Calculated properties

Y₄CSeS [Imma] by DFT-PBEsol => DOS near EF (about ±0.4 eV) 0.562 states/eV per atom
Pnma SrY₂O₄(001) grown on F-43m GaAs(110) by r2SCAN+rVV10 => work of separation 0.763 J m⁻², shortest nearest-neighbor distance across the interface 1.90 angstrom, interface dipole Δ -1.72 eV